Calculated properties

Crystal & Symmetry & Functional & Density of states at the Fermi level [per eV per atom] \\
\hline
FeCo2Pt5 & Pbam & r2SCAN & 0.63 \\